PET-OMat-S (machine-learned potential) gives cubic perovskite cesium calcium fluoride a unit-cell volume (5 atoms) of 96.19 Å³ and a volume per atom of 19.24 Å³.
PBE+D3(BJ) gives B3 aluminum phosphide a unit-cell volume (Z = 4) of 162.5 Å³ and a volume per atom of 20.31 Å³.
r2SCANh gives Hf1 La1 O6 Sb1 (space group P312) a unit-cell volume of 129.1 Å³ and a number of formula units Z of 1.
r²SCAN gives CaIr2Al5 (space group Immm) a unit-cell volume (Z = 2) of 288.2 Å³ and a volume per atom of 18.01 Å³.
LDA gives hcp rhodium metal a unit-cell volume of 26.56 Å³ and a number of atoms in the cell of 2.
r²SCAN gives CsCl-type HfCo a unit-cell volume of 31.63 Å³, a number of atoms in the cell of 2 and a volume per atom of 15.81 Å³.
GGA-PBE gives ZrVSi2 (space group Pmmm) a unit-cell volume (Z = 1) of 62.33 Å³.
GFN1-xTB (tight binding) gives Ge1 Si1 (space group P-6m2) a unit-cell volume of 92.72 Å³ and a number of formula units Z of 2.
EAM (force field) predicts that Fe3 Ni1 Pt2 (space group P4/mmm) has a unit-cell volume of 73.10 Å³ and a number of atoms in the cell of 6.
r2SCAN+D4 gives Au3Al2 (space group Pnma) a unit-cell volume (20 atoms) of 349.3 Å³.
GGA-PBEsol predicts that Ag2 O6 Os1 (space group P4_2/mnm) has a unit-cell volume (Z = 2) of 214.2 Å³.
GGA-PBEsol gives S1 Se1 Sn1 (space group I4_1md) a unit-cell volume (24 atoms) of 591.6 Å³ and a volume per atom of 24.65 Å³.